Formula & Space group & Case & Functional & Remark & Result & experiment \\
\hline
tetragonal Hf4TiN5 & I4/m & - & r²SCAN & metallic, and in good metals electrons carry most of the heat & B/G 1.62; longitudinal sound velocity 6.35 km/s; transverse sound velocity 3.69 km/s; Debye sound velocity v_D 4.10 km/s; Debye temperature θ_D 544 K; minimal lattice thermal conductivity (k_min) 1.5 W/m-K & - \\
MgZnMnO4 & Imma & - & r2SCAN+U & - & closest Mn–O contact distance 1.88 Å; closest Zn–O contact distance 1.91 Å; closest Mg–O contact distance 2.01 Å & - \\
Fr2NbCl6 & Fm-3m & - & HSE06 & - & theoretical E_g 1.6 eV & - \\
romarchite (SnO) & - & (V_Sn–V_Sn) defect complex & HSE06 & the host may rearrange around v_Sn–v_Sn(-2) & binding energy E_b (> 0 is attractive) for V_Sn′′ + V_Sn′′ + 2 h⁺ ⇌ (V_Sn–V_Sn)′′ 0.18 eV & - \\
a-TiNbTaOx (Ti:Nb:Ta = 46:32:22) & - & - & r2SCAN+rVV10 & a learned potential made the glass; this method failed its lab check; its conductivities tend to be low & harmonic (Allen-Feldman) thermal conductivity at 600 K 1.03 W/m-K & - \\
trigonal AcCrUO6 & P-31c & - & r2SCAN+U & - & formation energy -3.2 eV atom⁻¹ & - \\
Pd(100)/AlInAs2(001) [zincblende (100)] interface & - & - & r2SCAN+rVV10 & - & shortest nearest-neighbour distance across the interface 2.41 Å; potential step due to the interface dipole 1.08 eV & - \\
tetragonal BeGa2GeN4 & I-42m & - & r2SCAN+rVV10 & - & average sound velocity v_m 5.23 km/s; max. P-wave velocity V_P over all directions 8.84 km/s; lowest elastic wave velocity along any direction 3.72 km/s; characteristic acoustic impedance of the polycrystalline material 45.9 MRayl; minimum lattice thermal conductivity at room temperature (Cahill model) 1.52 W/m-K & - \\
monoclinic Na2Pb3I8 & C2/m & - & r2SCAN+rVV10 & - & lead 6s occupation number per atom 2.0; centroid of the occupied Pb 6s PDOS (E_VBM = 0) -6.75 eV; lead 6p occupation number per atom 1.6; iodine 5p occupation number per atom 5.4; centroid of the occupied I 5p PDOS (E_VBM = 0) -1.33 eV & - \\
tetragonal BaLaO2Cl & P4mm & - & r2SCAN + spin-orbit coupling & - & VB spin splitting 0.00 meV; energy separation of the spin-split conduction bands 0.00 meV & - \\
face-centered cubic Pb & - & - & PET-OMAD, Reuss's bound at 300 K, on a structure that the potential relaxed and DFT didn't & - & incompressibility 35 GPa & bulk modulus 45.8 GPa \\
orthorhombic GaAl2BP4 & Amm2 & - & WC & doubtful: it includes the strain energy of another functional's geometry & formation energy -0.3 eV atom⁻¹ & - \\